Computed values

RbCu2VS4 in Ama2
functional: DFT (PBEsol)
unit cell volume (32 atoms): 705.6 Å³

K2Te in No. 194
functional: MACE-MPA-0 (machine-learned potential)
unit cell volume (6 atoms): 228.5 Å³
volume per atom: 38.08 Å³

ZrHfPb2O6 in No. 99
functional: SevenNet-0 (machine-learned potential)
unit cell volume: 148.9 Å³
number of formula units Z: 1

CsMg4Bi3 in P4/mmm
functional: DFT (PBEsol)
unit cell volume (Z = 1): 262.2 Å³

MgHg3S3Se in No. 6
functional: DFT (LDA)
unit cell volume: 199.9 Å³
number of atoms in the cell: 8

C16H13N3O5 in No. 4
functional: r2SCAN+rVV10
unit cell volume: 703.7 Å³
number of atoms in the cell: 74

SnHgF6 in No. 148
functional: r2SCAN+rVV10
unit cell volume (hexagonal axes): 349.0 Å³
number of formula units Z: 3

C8H8I4 in No. 14
functional: r2SCAN+D3(BJ)
unit cell volume: 612.4 Å³
number of atoms in the cell: 40

Sc4Ir7Si6 in Im-3m
functional: DFT (r2SCAN)
unit cell volume (34 atoms): 516.5 Å³

Zn5Pt2Y in No. 71
functional: DFT (r2SCAN)
unit cell volume: 274.2 Å³
number of atoms in the cell: 16
volume per atom: 17.14 Å³

C14H4Te12 in No. 2
functional: HSE06+D3(BJ)
unit cell volume (30 atoms): 579.2 Å³

InLu2La in No. 123
functional: MACE-MPA-0 (machine-learned potential)
unit cell volume (4 atoms): 118.2 Å³
volume per atom: 29.55 Å³

PtRu in No. 221
functional: DFT (r2SCAN)
unit cell volume (Z = 1): 29.59 Å³

TiGeSb in P4/nmm
functional: DFT (r2SCAN)
unit cell volume: 112.9 Å³
number of atoms in the cell: 6
volume per atom: 18.82 Å³

Al3RuNb2 in No. 194
functional: DFT (PBEsol)
unit cell volume: 183.0 Å³
number of formula units Z: 2

SnCu2GeP4 in No. 82
functional: BEEF-vdW
unit cell volume: 331.4 Å³
number of formula units Z: 2
volume per atom: 20.71 Å³

Ni3PdSi4 in No. 146
functional: MACE-MPA-0 (machine-learned potential)
unit cell volume (hexagonal axes): 286.5 Å³
number of formula units Z: 3

wurtzite GaN
functional: rev-vdW-DF2
unit cell volume: 46.48 Å³
number of atoms in the cell: 4

WTa2Al2MgN6 in No. 63
functional: DFT (r2SCAN)
unit cell volume: 455.0 Å³
number of formula units Z: 4

K2BrCl in No. 65
functional: DFT (r2SCAN)
unit cell volume: 772.9 Å³
number of formula units Z: 4
volume per atom: 48.31 Å³

Fe2CaN3 in No. 36
functional: DFT (r2SCAN)
unit cell volume: 299.5 Å³
number of formula units Z: 4

HfZr2TiN4 in Pmm2
functional: DFT (PBEsol)
unit cell volume: 89.02 Å³
number of formula units Z: 1

GaZn2LiSe4 in No. 121
functional: DFT (r2SCAN)
unit cell volume (Z = 2): 366.6 Å³
volume per atom: 22.91 Å³

YKSSe in No. 160
functional: DFT (r2SCAN)
unit cell volume (hexagonal axes, 12 atoms): 329.1 Å³
volume per atom: 27.43 Å³